Calculated properties

At the r²SCAN level, Nb on Sn's site next to a vacancy of Sn in rutile SnO2 (P42/mnm) (remark: the host may rearrange around Nb_Sn–v_Sn(0); Nb_Sn–v_Sn can rearrange into a lower defect) shows a metastable acceptor ionization energy (0/-) of 0.99 eV.
According to r2SCAN+rVV10, Y₆WBi₂ (P6̄2m, No. 189) has an electronic density of states N(EF) with SO coupling of 0.48 per eV per atom.
At the r²SCAN level, a random alloy of Au0.5Fe0.5 (Im-3m) (remark: The cell didn't keep the structure that is given, since it was strained by 21%, so its values are those of a distorted form) shows a mixing energy of 95.3 meV atom⁻¹, a regular solution parameter Ω of 0.381 eV per shared site, a net spin magnetic moment per atom of 1.53 μB per atom, a D_calc of 13.91 g/cm³ and a V/V_Vegard − 1 of 13.9 %.
At the r2SCAN+rVV10 level, La₂Y₂O (P4/mmm, No. 123) shows a worst-axis resistivity scaling figure of merit ρ0 × λ of 16.8 ×10⁻¹⁶ Ω m².
According to r²SCAN, Y₅RhPt₂ (Pbam, No. 55) has a principal EFG component Vzz at the Rh site of -12.0 ×10²¹ V/m² and an asymmetry parameter of the electric field gradient at Rh of 0.07.
At the r²SCAN level, Sc₃InC₂ (P6₃/mmc, No. 194) shows a worst-axis resistivity scaling figure of merit ρ0 × λ of 267 ×10⁻¹⁶ Ω m².
At the r2SCAN+U+rVV10 level, Na₅CrBr₈ (Cmmm, No. 65) shows a volume of 27.8 Å³ per atom.
According to r2SCAN+U, Ca2BiCrO6 (Cmc21) has a √⟨u_a²⟩ of Ca at 298 K of 0.093 Å, an rms vibrational amplitude of Ca in the b direction at 298 K of 0.108 Å, a 298 K rms displacement ⟨u_c²⟩^(1/2) of calcium atoms of 0.088 Å, a √⟨u_a²⟩ of Bi at 298 K of 0.091 Å, an rms vibrational amplitude of Bi in the b direction at 298 K of 0.078 Å and a 298 K rms displacement ⟨u_c²⟩^(1/2) of bismuth atoms of 0.075 Å.
At the r²SCAN level, CaMgNiH4 (P213) (remark: signs depend on the cell's orientation) shows an electrooptic constant r41 of -6.40 pm/V.
According to PBEsol+D3, CsH₂I (Pmmn, No. 59) has a lowest optical phonon frequency at Γ (imaginary shown as negative) of -166.1 cm⁻¹.
At the r2SCAN shifted to the HSE06 gap level, K₄MgPu₃O₁₂ (Im3̄m, No. 229) shows a direct absorption coefficient at 589 nm of 0.00 per μm and an ideal solar cell efficiency η (thickness L = 0.5 μm, direct absorption) of 13.1 %.
According to PBEsol+DMFT, CoNi₂Ga (P4/mmm, No. 123) (-1% biaxial strain in the (001) plane) has a maximum long-time d-shell magnetic moment in the paramagnetic phase of 1.066 Bohr magnetons, an instantaneous d-shell moment (maximum over sites) of 1.631 Bohr magnetons and a quasi-particle mass in units of the bare band mass of 2.685.
At the r2SCAN+SOC level, AgZnBi (C2/m, No. 12) shows a mean density of states in a window of roughly ±0.2 eV centred on EF of 0.279 states/eV per atom.
According to r2SCAN+U+rVV10, Rb₂CoMnBr₆ (P1̄, No. 2) has a ΔHf of -1.38 eV atom⁻¹.
At the r²SCAN level, a (2 1 0)-oriented surface of mercuric telluride (F4̄3m, No. 216) shows a γ_surf of 0.23 J m-2.
According to r2SCAN+rVV10 with HSE06 band edges, BiCuS₂(001)/YCuS₂(100) has a conduction band lineup (BiCuS₂ measured from YCuS₂) of -1.24 eV.
At the r²SCAN level, AgIn₃Sn₂S₈ (R3m, No. 160) shows an imaginary part of the interband dielectric function at 0.5 eV of 0.00, an imaginary part of the interband dielectric function at 0.75 eV of 0.08, an imaginary part of the interband dielectric function at 1 eV of 6.1, an imaginary part of the interband dielectric function at 1.25 eV of 6.5, an imaginary part of the interband dielectric function at 1.5 eV of 1.3 and an imaginary part of the interband dielectric function at 2 eV of 2.6.
At the r2SCAN+rVV10 level, KPrSiS₄ (P2₁, No. 4) (remark: without LO-TO splitting) shows a highest-frequency Γ mode without LO–TO splitting of 567 cm⁻¹.
According to r2SCAN+U, eveite (Mn₂(AsO₄)(OH)) has a computed lowest direct bandgap of 2.13 eV.
According to HSE, Mn incorporated on the Sc sublattice (3-fold site) in Sc₂Ge₃S₃Te₃ (R3m, No. 160) (1 in 6) has a total spin magnetic moment of the cell of 4.46 Bohr magnetons and a largest single-site spin moment (m_max) of 4.478 Bohr magnetons.
At the r2SCAN+U+rVV10 level, K₂Co(CO₃)₂·4H₂O (P2₁/c, No. 14) shows a specific heat at constant volume at 298 K of 0.908 J/(g K).
According to r2SCAN+rVV10, Cs₃CeY₃Se₈ (R3̄m, No. 166) has a number of 5p electrons per cesium atom in filled states of 6.0, a band center ε_5p − E_VBM of occupied Cs states of -8.00 eV, a number of 5d electrons per cerium atom in filled states of 2.1, a number of 4f electrons per cerium atom in filled states of 1.0, a band center ε_4f − E_VBM of occupied Ce states of -0.55 eV and a number of 4d electrons per yttrium atom in filled states of 1.7.
At the r²SCAN level, MgSiAsP (I2₁2₁2₁, No. 24) shows a mean Bader effective charge QB of Mg of 1.61 e, a mean Bader effective charge QB of Si of 1.79 e, a mean Bader effective charge QB of As of -1.54 e and a mean Bader effective charge QB of P of -1.86 e.
At the r²SCAN level, YbPdAuSi₂ (I4̄m2, No. 119) shows an unscreened Drude plasma frequency ħω_p of 4.83 eV, a minimum unscreened ħω_p over polarizations of 4.59 eV, an energy of the lowest plasmon mode of 15.24 eV, a negative of the ratio of the real to the imaginary part of the permittivity at 633 nm of 0.43, a solar absorptance of an opaque sample of 40 % and a T_vis of a 10 nm film of 42 %.
According to r²SCAN, NaAlOSe (Pmc2₁, No. 26) has an E_above_hull of 102 meV atom⁻¹, a cohesion energy of 4.54 eV atom⁻¹ and a D_calc of 3.09 g/cm³.
According to r²SCAN, a (101̄0)-oriented surface of CaIr₂P₂ (P3₂21, No. 154) (terminated by a half-occupied layer of P over Ca, from the bulk band edges) has an E_vac − E_CBM of 3.16 eV.
At the PET-OMat-S (machine-learned potential) level, HfTiAgCu (P4mm, No. 99) (remark: without LO-TO splitting) shows a highest-frequency Γ mode without LO–TO splitting of 249 cm⁻¹.
According to r²SCAN, Cu₂MgV₂O₈ (C2/m, No. 12) has a hole effective mass at 6° from the normal to the bc plane of 2.9 mₑ, a b-axis hole effective mass of 4.5 mₑ and an effective mass of holes at 6° to the c-axis of 7.2 mₑ.
According to r2SCAN+SOC, TaWTi₂C₄ (P3m1, No. 156) has a ΔHf of -0.28 eV atom⁻¹.
At the r²SCAN level, PuTaN₃ (Pnma, No. 62) shows a b-axis hole effective mass of 0.34 mₑ, a mh* along c of 0.60 mₑ and a hole effective mass along the a axis of 0.95 mₑ.
At the r2SCAN+rVV10 level, Ba₄Bi₂Te (I4̄2d, No. 122) shows a D_calc of 6.20 g/cm³, a ΔE vs. competing phases of -44 meV atom⁻¹ and a cohesion energy of 3.85 eV atom⁻¹.
At the r²SCAN level, Sc4Pt2ZnGa (R-3m) shows a wavelength of the reflectance dip of 580 nm and a reflectivity at the dip of 30 %.